Calculated properties

| crystal | symmetry | method | result |
|---|---|---|---|
| GaAlSc5N7 | R3m | DFT-PBEsol | cell volume (hexagonal axes, 42 atoms) 442.5 Å³ |
| UCdBr6 | C2/m | r2SCAN+rVV10 | cell volume 539.0 Å³; number of formula units Z 2 |
| InHf6Mg | P4/mmm | DFT (r2SCAN) | cell volume 172.2 Å³; number of atoms in the cell 8 |
| A15 IrV3 | - | optB88-vdW | cell volume 108.8 Å³; number of formula units Z 2 |
| MnZnGa | P4/nmm | DFT (r2SCAN) | cell volume 92.82 Å³; number of formula units Z 2 |
| AlCuAg | P3m1 | DFT-PBEsol | cell volume (Z = 1) 43.61 Å³; volume per atom 14.54 Å³ |
| scheelite-type scandium orthovanadate | I41/a | optPBE-vdW | cell volume 258.3 Å³; number of atoms in the cell 24 |
| Ga2InNi2 | P-3m1 | DFT-PBEsol | cell volume 74.84 Å³; number of atoms in the cell 5; volume per atom 14.97 Å³ |
| AuCaBa2 | Amm2 | r2SCAN+SOC | cell volume (8 atoms) 354.9 Å³; volume per atom 44.36 Å³ |
| InGaAl8Bi2Sb8 | P3m1 | r2SCANh | cell volume 605.6 Å³; number of atoms in the cell 20 |
| BiCa2SbO6 | R3 | r2SCAN+D4 | cell volume (hexagonal axes, Z = 3) 422.9 Å³ |
| NiPtIr2 | I-4m2 | DFT (r2SCAN) | cell volume (8 atoms) 108.7 Å³; volume per atom 13.59 Å³ |
| C6H20Cl2N2O10 | C2/c | PET-OMat-S+D3(BJ) (machine-learned potential) | cell volume (Z = 4) 1365 Å³; volume per atom 8.531 Å³ |
| caesium auride | P213 | DFT (r2SCAN) | cell volume 326.7 Å³; number of atoms in the cell 8 |
| Pb2CGe | R3m | RPBE+D3 | cell volume (hexagonal axes) 319.3 Å³; number of formula units Z 3 |
| CuKP | P63/mmc | DFT (r2SCAN) | cell volume 135.4 Å³; number of atoms in the cell 6 |
| NiGeP3 | Cc | PET-OMat-S (machine-learned potential) | cell volume 325.9 Å³; number of formula units Z 4 |
| PbSrSe2 | P4/mmm | DFT (r2SCAN) | cell volume (4 atoms) 121.0 Å³ |
| ZrNi6Ga6 | Immm | DFT (r2SCAN) | cell volume (26 atoms) 339.3 Å³ |
| BiLu2CaPo2 | P-3m1 | r2SCAN+rVV10 | cell volume 184.8 Å³; number of formula units Z 1; volume per atom 30.80 Å³ |
| Cd3ZnSe3S | Pm | DFT-PBE | cell volume 216.8 Å³; number of formula units Z 1 |
| InAgNa2P2 | P-4m2 | MS2 | cell volume (6 atoms) 125.7 Å³ |
| Ir2RaSi2 | I4/mmm | DFT-PBEsol | cell volume 207.5 Å³; number of atoms in the cell 10; volume per atom 20.75 Å³ |
| TiPbRa2O6 | Amm2 | DFT (r2SCAN) | cell volume (Z = 2) 304.6 Å³ |